DFT results

We ran DFT (r2SCAN) on BaSi2 (P6/mmm) and found that its calculated VBM–CBM gap is 0.00 eV. In the lab, BaSi2 (orthorhombic BaSi2 type, Pnma) shows a band gap of 1.3 eV (300 K, indirect).
When CsGeP3SiSn (C2/m) is calculated with hybrid DFT (HSE06), the calculated VBM–CBM gap is 1.87 eV.
When AgAs2Rb5 (R-3m) is calculated with WC, the calculated VBM–CBM gap is 0.49 eV.
When Sc2Ti2O7 (C2/m) is calculated with hybrid DFT (HSE06), the calculated VBM–CBM gap is 5.51 eV.
We ran hybrid DFT (HSE06) on CF2Ho2 (P-3m1) and found that its calculated VBM–CBM gap is 1.67 eV.
When Cl6LiPuTl (P-31c) is calculated with r2SCAN+U, the calculated VBM–CBM gap is 1.31 eV.
We ran hybrid DFT (HSE06) on Np3O12PtRb2 (R-3m) and found that its calculated VBM–CBM gap is 2.57 eV.
When CuIrZr (Cmcm) is calculated with optB88-vdW, the calculated VBM–CBM gap is 0.00 eV.